With r²SCAN, we obtain for CrY2MgB (P4/mmm) a volume of the unit cell of 111.7 Å³ and a number of formula units Z of 1. Calculations on Mn2HF3 (Amm2) with r2SCAN+U yield a volume of the unit cell (12 atoms) of 148.2 Å³.